Computed values

When betaII-lithium orthovanadate is calculated with r²SCAN, the magnetization M is 0.00 Bohr magnetons per atom. When As2PoTe2 (space group P21/c) is calculated with r²SCAN+rVV10, the magnetization M is 0.00 Bohr magnetons per atom.